Simulation summary

According to HSE06+SOC, p-type carriers in VLiK₂O₄ (C2/m) (remark: The holes are so heavy that they may hop rather than move in bands, which the calculation assumes) has a 600 K Seebeck coefficient when doped to 1e+18 carriers per cubic centimeter of 857 uV/K, a 600 K Seebeck coefficient when doped to 1e+19 carriers per cubic centimeter of 658 uV/K, a 600 K Seebeck coefficient when doped to 1e+20 carriers per cubic centimeter of 461 uV/K and a 600 K Seebeck coefficient when doped to 1e+21 carriers per cubic centimeter of 268 uV/K.
At the HSE06+SOC level, electrons in CoPdP (P4/nmm) shows a 600 K Seebeck coefficient when doped to 1e+18 carriers per cubic centimeter of -17 uV/K, a 600 K Seebeck coefficient when doped to 1e+19 carriers per cubic centimeter of -17 uV/K, a 600 K Seebeck coefficient when doped to 1e+20 carriers per cubic centimeter of -18 uV/K and a 600 K Seebeck coefficient when doped to 1e+21 carriers per cubic centimeter of -23 uV/K.
At the HSE06+SOC level, free carriers (electrons) in luzonite-type In₀.₇₅Ga₀.₂₅As (P-43m) shows a 600 K Seebeck coefficient when doped to 1e+18 carriers per cubic centimeter of -181 uV/K and a 600 K Seebeck coefficient when doped to 1e+19 carriers per cubic centimeter of -68 uV/K.
At the HSE06+SOC level, p-type carriers in RuTaAs (F-43m) shows a 600 K Seebeck coefficient when doped to 1e+18 carriers per cubic centimeter of 690 uV/K, a 600 K Seebeck coefficient when doped to 1e+19 carriers per cubic centimeter of 493 uV/K, a 600 K Seebeck coefficient when doped to 1e+20 carriers per cubic centimeter of 299 uV/K and a 600 K Seebeck coefficient when doped to 1e+21 carriers per cubic centimeter of 132 uV/K.
At the HSE06+SOC level, holes in Sr3GeN3 (R-3) shows a 600 K Seebeck coefficient when doped to 1e+18 carriers per cubic centimeter of 665 uV/K, a 600 K Seebeck coefficient when doped to 1e+19 carriers per cubic centimeter of 475 uV/K, a 600 K Seebeck coefficient when doped to 1e+20 carriers per cubic centimeter of 280 uV/K and a 600 K Seebeck coefficient when doped to 1e+21 carriers per cubic centimeter of 103 uV/K.
At the HSE06+SOC level, free carriers (electrons) in Ca₂Ba₂P₂O (I4/mmm) shows a 600 K Seebeck coefficient when doped to 1e+18 carriers per cubic centimeter of -455 uV/K, a 600 K Seebeck coefficient when doped to 1e+19 carriers per cubic centimeter of -262 uV/K and a 600 K Seebeck coefficient when doped to 1e+20 carriers per cubic centimeter of -104 uV/K.
According to r²SCAN+SOC, holes in La2MgHfO6 (P21/c) has a 600 K Seebeck coefficient when doped to 1e+18 carriers per cubic centimeter of 802 uV/K, a 600 K Seebeck coefficient when doped to 1e+19 carriers per cubic centimeter of 603 uV/K, a 600 K Seebeck coefficient when doped to 1e+20 carriers per cubic centimeter of 406 uV/K and a 600 K Seebeck coefficient when doped to 1e+21 carriers per cubic centimeter of 214 uV/K.
According to r²SCAN+SOC, p-type carriers in HgCu₂SiTe₃Se (Cm) (remark: The undoped crystal's own electrons and holes change the coefficient by 10 μV/K or more up to 10¹⁸ per cm³ at 300 K, up to 10¹⁹ at 600 K and up to 10²⁰ at 900 K, and the second set's often at heavier doping and lower temperature too. Those values, of which some even have their sign reversed, hang on the gap, and on giving electrons and holes the same relaxation time. r2SCAN usually makes a gap too narrow. HSE06 gives these bands a gap of 0.59 eV) has a 600 K Seebeck coefficient when doped to 1e+18 carriers per cubic centimeter of -45 uV/K, a 600 K Seebeck coefficient when doped to 1e+19 carriers per cubic centimeter of 102 uV/K, a 600 K Seebeck coefficient when doped to 1e+20 carriers per cubic centimeter of 164 uV/K and a 600 K Seebeck coefficient when doped to 1e+21 carriers per cubic centimeter of 84 uV/K.
According to HSE06+SOC, free carriers (electrons) in inverse spinel SnMg₂O₄ (Imma) has a 600 K Seebeck coefficient when doped to 1e+18 carriers per cubic centimeter of -440 uV/K, a 600 K Seebeck coefficient when doped to 1e+19 carriers per cubic centimeter of -247 uV/K and a 600 K Seebeck coefficient when doped to 1e+20 carriers per cubic centimeter of -89 uV/K.
According to r²SCAN+SOC, p-type carriers in SrHfB₂O₆ (R-3) has a 600 K Seebeck coefficient when doped to 1e+18 carriers per cubic centimeter of 779 uV/K, a 600 K Seebeck coefficient when doped to 1e+19 carriers per cubic centimeter of 580 uV/K, a 600 K Seebeck coefficient when doped to 1e+20 carriers per cubic centimeter of 383 uV/K and a 600 K Seebeck coefficient when doped to 1e+21 carriers per cubic centimeter of 191 uV/K.